DFT results

Task: estimate the r2SCAN+U and HSE06 result for CaMn2O6 (C2/m).
Answer: optical dielectric constant 7.40, ionic permittivity 7.52, refraction index 2.72, optical anisotropy Δn 1.701, below-bandgap Fresnel reflectance 0.214 and electronic polarisability 17.2 Å³ per formula unit

Task: estimate the HSE06 result for Hf5TiRh8In2 (P2/m) (+1.2% biaxial strain in the (100) plane).
Answer: density of states within about 0.4 eV of the Fermi energy 0.477 states/eV per atom